{"formula": "monoclinic Cs₂RbKCl₂F₂", "sg": "P2/m", "xc": "r2SCAN+D3(BJ)", "mean electron mass [m_e]": 0.46}
{"formula": "tetragonal Ti₂Pd₂GaSb", "sg": "I4̄2d", "xc": "r²SCAN", "mean electron mass [m_e]": 1.20}